Computed values

We ran DFT-r2SCAN on Cu11In9 (P2/m) and found that its bulk resistivity times mean free path along the axis where the product is largest is 18.6 ×10⁻¹⁶ Ω m².

We ran DFT-r2SCAN on tetragonal Sc2NiSi2 (P4/mbm, #127) and found that its bulk resistivity times mean free path along the axis where the product is largest is 34.3 ×10⁻¹⁶ Ω m².

When rhombohedral Ni4Ga3Si (R3, #146) is calculated with DFT-r2SCAN, the bulk resistivity times mean free path along the axis where the product is largest is 17.2 ×10⁻¹⁶ Ω m².

When La4SbP2O (Cmcm) is calculated with r²SCAN+rVV10, the bulk resistivity times mean free path along the axis where the product is largest is 183 ×10⁻¹⁶ Ω m².

We ran r²SCAN+rVV10 on monoclinic Y4AsTe2Se (P2/m, #10) and found that its bulk resistivity times mean free path along the axis where the product is largest is 39.6 ×10⁻¹⁶ Ω m².

When Sr5Rh2Zn5 (C2/m) is calculated with DFT-r2SCAN, the bulk resistivity times mean free path along the axis where the product is largest is 41.5 ×10⁻¹⁶ Ω m².

When triclinic BiCuIrO5 (P-1, #2) is calculated with r²SCAN+U, the bulk resistivity times mean free path along the axis where the product is largest is 66.9 ×10⁻¹⁶ Ω m².

When monoclinic AgSn3Te4 (P2/c, #13) is calculated with r²SCAN+rVV10, the bulk resistivity times mean free path along the axis where the product is largest is 27.1 ×10⁻¹⁶ Ω m².

When orthorhombic ordered V5Ge1.5Si1.5 (Fmm2, #42) is calculated with DFT-r2SCAN, the bulk resistivity times mean free path along the axis where the product is largest is 56.1 ×10⁻¹⁶ Ω m².

We ran DFT-r2SCAN on tetragonal La3CuZn2 (P4/mmm, #123) and found that its bulk resistivity times mean free path along the axis where the product is largest is 14.3 ×10⁻¹⁶ Ω m².

We ran DFT-r2SCAN on tetragonal Co3Pd5 (P4/mmm, #123) and found that its bulk resistivity times mean free path along the axis where the product is largest is 14.6 ×10⁻¹⁶ Ω m² and its spin polarization of the current is 43 %.

When tetragonal Sr5Ga2As (I4/mcm, #140) is calculated with DFT-r2SCAN, the bulk resistivity times mean free path along the axis where the product is largest is 92.9 ×10⁻¹⁶ Ω m² and the spin polarization of the current is 7 %.

We ran DFT-r2SCAN on tetragonal YPt6In (P4/mmm, #123) and found that its bulk resistivity times mean free path along the axis where the product is largest is 13.0 ×10⁻¹⁶ Ω m².

When tetragonal La2NiCu3Ge4 (P-4m2, #115) is calculated with DFT-r2SCAN, the bulk resistivity times mean free path along the axis where the product is largest is 22.9 ×10⁻¹⁶ Ω m².

When trigonal Y2Au12Si7 (P-3, #147) is calculated with DFT-r2SCAN, the bulk resistivity times mean free path along the axis where the product is largest is 33.5 ×10⁻¹⁶ Ω m².

We ran DFT-r2SCAN on tetragonal Ag2ZnAlS4 (I-4, #82) and found that its bulk resistivity times mean free path along the axis where the product is largest is 40.9 ×10⁻¹⁶ Ω m².

We ran DFT-r2SCAN on monoclinic HfMnAs (P21/m, #11) and found that its bulk resistivity times mean free path along the axis where the product is largest is 39.5 ×10⁻¹⁶ Ω m² and its spin polarization of the current is -10 %.

When hexagonal La3ZnGa3Ge2 (P-62m, #189) is calculated with DFT-r2SCAN, the bulk resistivity times mean free path along the axis where the product is largest is 53.0 ×10⁻¹⁶ Ω m².

We ran DFT-r2SCAN on tetragonal CuAu2 (I4/mmm, #139) and found that its bulk resistivity times mean free path along the axis where the product is largest is 9.27 ×10⁻¹⁶ Ω m².

We ran DFT-r2SCAN on monoclinic Pd6Au3Zn (P21/m, #11) and found that its bulk resistivity times mean free path along the axis where the product is largest is 17.1 ×10⁻¹⁶ Ω m².

We ran DFT-r2SCAN on orthorhombic LaPdCu2Ga2 (Cmmm, #65) and found that its bulk resistivity times mean free path along the axis where the product is largest is 15.9 ×10⁻¹⁶ Ω m².

When Gd2Sc2Ga2O (I4/mmm) is calculated with DFT-r2SCAN, the bulk resistivity times mean free path along the axis where the product is largest is 101 ×10⁻¹⁶ Ω m².

We ran DFT-r2SCAN on orthorhombic Sc2HfSe4 (Cmmm, #65) and found that its bulk resistivity times mean free path along the axis where the product is largest is 21.5 ×10⁻¹⁶ Ω m².

When tetragonal Mg3MnPd4 (P4/mmm, #123) is calculated with DFT-r2SCAN, the bulk resistivity times mean free path along the axis where the product is largest is 17.5 ×10⁻¹⁶ Ω m².

When CoRhGe2 (Pmc21) is calculated with DFT-r2SCAN, the bulk resistivity times mean free path along the axis where the product is largest is 119 ×10⁻¹⁶ Ω m².

We ran r²SCAN+rVV10 on monoclinic La3Sb3N (C2/m, #12) and found that its bulk resistivity times mean free path along the axis where the product is largest is 210 ×10⁻¹⁶ Ω m².

When Sc4HfAl3 (P4/mmm) is calculated with DFT-r2SCAN, the bulk resistivity times mean free path along the axis where the product is largest is 53.7 ×10⁻¹⁶ Ω m².

When tetragonal Pd9In2Bi (P4/mmm, #123) is calculated with DFT-r2SCAN, the bulk resistivity times mean free path along the axis where the product is largest is 19.0 ×10⁻¹⁶ Ω m².

When tetragonal Y2Ni3IrAs4 (P-4m2, #115) is calculated with DFT-r2SCAN, the bulk resistivity times mean free path along the axis where the product is largest is 37.0 ×10⁻¹⁶ Ω m².

We ran DFT-r2SCAN on HfTi2Pd4As4 (Pm) and found that its bulk resistivity times mean free path along the axis where the product is largest is 167 ×10⁻¹⁶ Ω m².

We ran DFT-r2SCAN on tetragonal CaCu3Ga4 (P4/mmm, #123) and found that its bulk resistivity times mean free path along the axis where the product is largest is 17.6 ×10⁻¹⁶ Ω m².

We ran DFT-r2SCAN on La2Zn4InGa3 (P-4m2) and found that its bulk resistivity times mean free path along the axis where the product is largest is 28.3 ×10⁻¹⁶ Ω m².